r2SCAN with spin-orbit coupling predicts that MoW3Cd4K4Te8Cl12 [R3] has a r2SCAN spin splitting at the valence band maximum of 415 meV, a r2SCAN spin splitting at the conduction band minimum of 29 meV and a valence-band-edge valley splitting calculated with r²SCAN of 415 meV.